First-principles data

At the PET-OMat-S+D3(BJ) (machine-learned potential) level, BeCl6GeKNa in No. 146 shows a cell volume (hexagonal axes) of 819.6 Å³, a number of atoms in the cell of 30 and a volume per atom of 27.32 Å³.

At the r2SCAN+rVV10 level, BaCaZnSe3 in Cmcm shows a volume of the conventional unit cell of 647.8 Å³ and a number of atoms in the cell of 24.

According to DFT (PBEsol), AgCNS in No. 160 has a conventional cell volume (hexagonal axes) of 259.4 Å³, a number of formula units Z of 3 and a volume per atom of 21.62 Å³.

According to PET-OMAD-S (machine-learned potential), CuNb in No. 194 has a volume of the conventional unit cell (Z = 2) of 64.28 Å³ and a volume per atom of 16.07 Å³.

At the DFT-LDA level, GeN2OSi in No. 4 shows a volume of the unit cell (Z = 2) of 126.4 Å³.

According to r2SCAN meta-GGA, B2NbPd2Ta in No. 38 has a volume of the unit cell of 149.0 Å³ and a number of formula units Z of 2.

According to r2SCAN meta-GGA, Ag4Ba3Pt2 in No. 12 has a cell volume V (18 atoms) of 501.7 Å³ and a volume per atom of 27.87 Å³.

According to GFN1-xTB (tight binding), Al5In2P7 in No. 119 has a unit cell volume of 639.8 Å³, a number of atoms in the cell of 28 and a volume per atom of 22.85 Å³.

At the SevenNet-0 (machine-learned potential) level, LaO6ScSnTi in No. 216 shows a unit cell volume (40 atoms) of 516.8 Å³.

According to r2SCAN meta-GGA, Ga2Sc3N5 in R3m has a unit cell volume (hexagonal axes, 30 atoms) of 396.8 Å³.

According to CHGNet 0.3.0 (machine-learned potential), delafossite CoO2Pd has a unit cell volume (hexagonal axes, Z = 3) of 129.2 Å³ and a volume per atom of 10.76 Å³.

At the MACE-MPA-0 (machine-learned potential) level, TiCo3Al2 in Pmma shows a unit-cell volume (Z = 2) of 145.5 Å³.

According to r2SCAN+rVV10, HoSbTe in No. 129 has a unit cell volume of 165.4 Å³ and a number of atoms in the cell of 6.

According to PET-OMat-S (machine-learned potential), Ge2NiPd3Si2 in No. 6 has a unit cell volume of 121.3 Å³ and a number of atoms in the cell of 8.

At the DFT (PBEsol) level, Cd3SnZn2 in No. 123 shows a cell volume V of 118.9 Å³, a number of formula units Z of 1 and a volume per atom of 19.82 Å³.

According to r2SCAN+U, FeMnNbO6 in No. 146 has a unit-cell volume (hexagonal axes) of 306.7 Å³, a number of atoms in the cell of 27 and a volume per atom of 11.36 Å³.